## trigonal Cu₃FeGaRh₃O₉ in P3m1
r²SCAN+U+rVV10 results
non-collinear energy gain ΔE at fixed cell and atomic positions: 0.0 meV per magnetic atom